According to r2SCAN+rVV10, C$_{7}$H$_{9}$ClN$_{4}$O$_{4}$S (space group P$\bar{1}$) has a C$_{44}$ of 11.7 GPa, a C$_{55}$ of 8.0 GPa, a C$_{66}$ of 5.3 GPa, a C$_{14}$ of -1.9 GPa, a C$_{15}$ of 1.2 GPa and a C$_{16}$ of 0.1 GPa.

According to DFT (r2SCAN), Ti7VN8 (space group Fm-3m) has a C$_{11}$ of 609 GPa, a C$_{12}$ of 131 GPa and a C$_{44}$ of 179 GPa.

According to r2SCAN+U, Ca2Mo3O8 (space group P-1) has a C$_{44}$ of 34.7 GPa, a C$_{55}$ of 46.8 GPa, a C$_{66}$ of 48.6 GPa, a C$_{14}$ of -4.2 GPa, a C$_{15}$ of -1.6 GPa and a C$_{16}$ of -17.0 GPa.

According to DFT (r2SCAN), Y$_{3}$RhPt$_{2}$Zn$_{2}$In (space group Amm2) has a C$_{44}$ of 30.7 GPa, a C$_{55}$ of 36.3 GPa and a C$_{66}$ of 48.5 GPa.

According to DFT (r2SCAN), YAg$_{2}$Ga$_{2}$ (space group I4/mmm) has a C$_{11}$ of 121 GPa, a C$_{12}$ of 66.5 GPa, a C$_{13}$ of 79.6 GPa, a C$_{33}$ of 127 GPa, a C$_{44}$ of 37.2 GPa and a C$_{66}$ of 36.0 GPa.

According to r2SCAN+U, CoV$_{5}$O$_{12}$ (space group P1) has a C$_{44}$ of 31.7 GPa, a C$_{55}$ of 35.8 GPa, a C$_{66}$ of 35.3 GPa, a C$_{14}$ of 0.5 GPa, a C$_{15}$ of -1.4 GPa and a C$_{16}$ of 0.7 GPa.

At the DFT (r2SCAN) level, YbPdSn$_{2}$ (space group Cmcm) shows a C$_{11}$ of 135 GPa, a C$_{12}$ of 46.3 GPa, a C$_{13}$ of 76.5 GPa, a C$_{22}$ of 106 GPa, a C$_{23}$ of 46.9 GPa and a C$_{33}$ of 103 GPa.

At the DFT (r2SCAN) level, Ca$_{4}$CuAl$_{3}$ (space group Pmm2) shows a C$_{44}$ of 24.5 GPa, a C$_{55}$ of 24.1 GPa and a C$_{66}$ of 34.4 GPa.

According to r2SCAN+rVV10, Ag$_{2}$SbTe$_{5}$ (space group P$\bar{1}$) has a C$_{24}$ of 0.7 GPa, a C$_{25}$ of 0.1 GPa, a C$_{26}$ of -1.2 GPa, a C$_{34}$ of -0.7 GPa, a C$_{35}$ of -0.2 GPa and a C$_{36}$ of -0.8 GPa.

According to DFT (r2SCAN), Cu$_{2}$Si (space group Immm) has a C$_{11}$ of 180 GPa, a C$_{12}$ of 124 GPa, a C$_{13}$ of 105 GPa, a C$_{22}$ of 202 GPa, a C$_{23}$ of 113 GPa and a C$_{33}$ of 311 GPa.

According to DFT (r2SCAN), Sc$_{3}$Cu$_{2}$Ga$_{3}$ (space group Cmcm) has a C$_{44}$ of 61.7 GPa, a C$_{55}$ of 68.9 GPa and a C$_{66}$ of 59.4 GPa.

According to DFT (r2SCAN), Ti4Mo3 (space group C2/m) has a C$_{46}$ of -19.5 GPa.